DFT results

hybrid DFT (HSE06) run on Nb6CN5 (P-3m1, #164) finished: volume of the conventional unit cell = 127.8 Å³, number of atoms in the cell = 12, volume per atom = 10.65 Å³